## Au4Ta (space group I4/m)
DFT-r2SCAN results
conventional cell volume: 173.0 Å³
number of atoms in the cell: 10

## In2RbCsBr4 (space group C2)
DFT-PBEsol results
conventional cell volume: 623.7 Å³
number of formula units Z: 2
volume per atom: 38.98 Å³

## Ni3CoV4Si4 (space group Pmm2)
DFT-r2SCAN results
conventional cell volume (Z = 1): 160.5 Å³

## Pb6CrLiS2 (space group P3m1)
DFT-PBEsol results
conventional cell volume: 484.2 Å³
number of atoms in the cell: 20

## Fe4Al3GaGe4 (space group I4mm)
DFT-PBEsol results
conventional cell volume: 335.5 Å³
number of atoms in the cell: 24

## Al5Cu3NiRh (space group P4mm)
DFT-r2SCAN results
conventional cell volume (Z = 1): 127.5 Å³

## ordered Sn0.25Si0.25Ge0.5 (space group Pmn21)
DFT-HSE06 results
conventional cell volume: 198.4 Å³
number of atoms in the cell: 8
volume per atom: 24.80 Å³

## TiRu2FeC (space group C2/m)
DFT-r2SCAN results
conventional cell volume (10 atoms): 120.1 Å³

## Fe2LiAsO6 (space group R3)
r2SCAN+U results
conventional cell volume (hexagonal axes): 289.2 Å³
number of formula units Z: 3

## InNa2CsCl6 (space group R3)
PET-OMAD-S (machine-learned potential) results
conventional cell volume (hexagonal axes, Z = 3): 855.0 Å³

## FePt (space group Pm-3m)
SevenNet-l3i5 (machine-learned potential) results
remark: not the ground state
conventional cell volume (Z = 1): 28.77 Å³
volume per atom: 14.38 Å³

## YSc2Au3 (space group P4/mmm)
LAK results
conventional cell volume: 128.5 Å³
number of atoms in the cell: 6